Simulation summary

CaPt2Au4 in I4/mmm was studied in HISS, where its density of states within about 0.2 eV of the Fermi level equals 0.279 states/eV per atom.
A (101̄0) slab of hexagonal LaNi₂Ga in P6₃/mmc (7.2 Å film) was studied in HSEsol (remark: doubtful), where its density of states within about 0.2 eV of the Fermi level equals 0.442 states/eV per atom.
Within DFT (PBEsol), tetragonal TaPd₃ in I4/mmm (on the lattice of TaNi3) is found to have a density of states within about 0.2 eV of the Fermi level of 0.288 states/eV per atom, a mean Fermi velocity of 6.249 10⁵ m/s, a Drude plasma energy (mean over directions) of 5.228 eV, a Drude plasma energy (in the basal plane) of 5.450 eV, a Drude plasma energy (along c) of 4.754 eV and a resistivity times mean free path, ρλ (mean over directions) of 12.67 10⁻¹⁶ Ω m².
GaAl3N3As in Amm2 was studied in DFT (LDA), where its density of states within about 0.2 eV of the Fermi level equals 0.086 states/eV per atom.
Within HSE06+D3(BJ), hexagonal Al₂B in P6₃/mmc (on the lattice of Al2C) is found to have a density of states within about 0.2 eV of the Fermi level of 0.293 states/eV per atom.
Within hybrid DFT (HSE06), VAu3 in P4/mmm (on the lattice of NbAu3) is found to have a density of states within about 0.2 eV of the Fermi level of 0.661 states/eV per atom and a mean Fermi velocity of 4.680 10⁵ m/s.
A (100)-oriented slab of IrPTe (about 10 Å thick (on the ordered crystal's own axes), with Se for the outermost Te) was studied in DFT (LDA), where its density of states within about 0.2 eV of the Fermi level equals 0.460 states/eV per atom.
Within r2SCAN+SOC, a (001) slab of monoclinic VMo₂ in P2₁/m (14.9 Å film) is found to have a density of states within about 0.2 eV of the Fermi level of 0.655 states/eV per atom.
tetragonal TaNiCu₂ in P4/mmm (on the lattice of TaNiAl2) was studied in DFT (r2SCAN), where its density of states within about 0.2 eV of the Fermi level equals 0.728 states/eV per atom, its mean Fermi velocity equals 3.683 10⁵ m/s, its Drude plasma energy (mean over directions) equals 5.184 eV, its Drude plasma energy (in the basal plane) equals 5.521 eV, its Drude plasma energy (along c) equals 4.436 eV and its resistivity times mean free path, ρλ (mean over directions) equals 8.865 10⁻¹⁶ Ω m².
A (010) slab of triclinic Pd₅Au₄Ag₂ in P1̄ (14.5 Å film) was studied in HSEsol, where its density of states within about 0.2 eV of the Fermi level equals 0.277 states/eV per atom.
Within BLYP, tetragonal Zr₃W₂ in I4/mmm is found to have a density of states within about 0.2 eV of the Fermi level of 1.506 states/eV per atom.
trigonal IrPt₂ in P3̄m1 was studied in BEEF-vdW, where its density of states within about 0.2 eV of the Fermi level equals 1.673 states/eV per atom, its mean Fermi velocity equals 3.659 10⁵ m/s, its Drude plasma energy (mean over directions) equals 7.391 eV, its Drude plasma energy (in the basal plane) equals 7.530 eV, its Drude plasma energy (along c) equals 7.107 eV and its resistivity times mean free path, ρλ (mean over directions) equals 4.516 10⁻¹⁶ Ω m².
tetragonal Au₅Li in P4/mmm was studied in DFT (r2SCAN) (remark: doubtful), where its density of states within about 0.2 eV of the Fermi level equals 0.232 states/eV per atom.
CoNiAl2 in P4/mmm (on the lattice of CoNiZn2) was studied in r2SCAN+SOC, where its density of states within about 0.2 eV of the Fermi level equals 0.247 states/eV per atom, its largest spin moment on one atom equals 0.951 μB and its largest orbital moment on one atom, in size equals 0.027 μB.
Within DFT (LDA), cubic CaMgZnAl in F4̄3m is found to have a density of states within about 0.2 eV of the Fermi level of 0.300 states/eV per atom, a mean Fermi velocity of 9.173 10⁵ m/s, a shear modulus (Hill average) of 32.73 GPa, a Young's modulus (Hill average) of 80.80 GPa, an elastic constant C11 of 72.38 GPa and an elastic constant C12 of 39.89 GPa.
hexagonal WMo₂Ru₃ in P6̄m2 was studied in DFT (PBEsol), where its density of states within about 0.2 eV of the Fermi level equals 0.878 states/eV per atom.
A (100) slab of tetragonal RuRh₂Pt in I4̄m2 (3.8 Å film) was studied in r2SCAN+SOC, where its density of states within about 0.2 eV of the Fermi level equals 1.786 states/eV per atom.
Pb5Ge2Sn3 in Imm2 was studied in N12, where its density of states within about 0.2 eV of the Fermi level equals 0.230 states/eV per atom.
Within WC, tetragonal ReAlPb in P4/nmm is found to have a density of states within about 0.2 eV of the Fermi level of 0.646 states/eV per atom.
1T-Nb₂CS₂ (at 1 GPa) was studied in BEEF-vdW, where its density of states within about 0.2 eV of the Fermi level equals 0.306 states/eV per atom.
tetragonal Hf₂IrPtCu₂Al₂ in P4̄m2 was studied in M06-SX, where its density of states within about 0.2 eV of the Fermi level equals 0.338 states/eV per atom.
Within DFT (LDA), hexagonal Mg₃Y₃Zn₂Al in P6̄2m is found to have a density of states within about 0.2 eV of the Fermi level of 0.578 states/eV per atom.
Within DFT (r2SCAN), hexagonal HfIrSn in P6̄2m is found to have a density of states within about 0.2 eV of the Fermi level of 0.190 states/eV per atom.
Within DFT (r2SCAN), triclinic Pt₃Ni₂ in P1̄ (no spin) is found to have a density of states within about 0.2 eV of the Fermi level of 2.050 states/eV per atom and an energy relative to the ferromagnetic start of 178.9 meV per Ni atom.